Calculated properties

| formula | symmetry | theory | result |
|---|---|---|---|
| Ag₄Ge | P4/nbm | PET-OMAD-S (machine-learned potential) | unit-cell volume 175.9 Å³; number of atoms in the cell 10 |
| CuCNS | P63mc | vdW-DF2 | volume of the conventional unit cell 151.4 Å³; number of atoms in the cell 8 |
| Ag₅Au₂ | I4/mmm | MACE-MPA-0 (machine-learned potential) | cell volume V 252.1 Å³; number of formula units Z 2; volume per atom 18.00 Å³ |
| Sr₂TiSnO₆ | P4/mmm | rigid-ion Morse (force field) | cell volume V 127.8 Å³; number of formula units Z 1; volume per atom 12.78 Å³ |
| ZnPS3 | R-3 | SevenNet-l3i5+D3(BJ) (machine-learned potential) | unit-cell volume (hexagonal axes) 566.9 Å³; number of formula units Z 6 |
| BaMg₄Ga₂Si | P4/mmm | DFT-PBEsol | conventional cell volume (8 atoms) 187.5 Å³ |
| PbHg₃S₄ | P4̄3m | DFT-r2SCAN | cell volume V 225.7 Å³; number of formula units Z 1; volume per atom 28.21 Å³ |
| Na₅Mn₃P₄ | P4̄2m | DFT-r2SCAN | volume of the conventional unit cell (Z = 1) 236.6 Å³ |
| ordered PtSn₀.₅Si₀.₅ | P2₁/m | DFT-PBEsol | cell volume 142.0 Å³; number of atoms in the cell 8; volume per atom 17.75 Å³ |
| MnFe | P6̄m2 | SCAN | cell volume 20.22 Å³; number of formula units Z 1 |
| Rb₂Pb₃Te₅ | C2/m | DFT-PBEsol | cell volume 780.2 Å³; number of atoms in the cell 20; volume per atom 39.01 Å³ |
| Pd₂AgSn₈ | C2/m | DFT-r2SCAN | conventional cell volume (22 atoms) 537.2 Å³; volume per atom 24.42 Å³ |
| Cu2Te | Cmcm | r2SCAN+rVV10 | cell volume V (Z = 4) 233.0 Å³ |
| LaMg2Rh2 | I4/mmm | DFT-r2SCAN | cell volume V 204.2 Å³; number of atoms in the cell 10 |
| A15 V₃Al | - | DFT-PBEsol | unit cell volume (8 atoms) 107.4 Å³ |
| CuAlP₂S₆ | P2₁/c | DFT-r2SCAN | volume of the unit cell 830.4 Å³; number of atoms in the cell 40 |